{"compound": "V3CrGaSe8", "space_group": "R3m, no. 160", "method": "r2SCAN + SOC", "spin magnetisation [T]": 0.34}
{"compound": "gamma-Sr2GeSe4", "method": "r2SCAN+SOC", "remark": "doubtful: it includes the strain energy of another functional's geometry", "formation energy [eV/atom]": -1.51}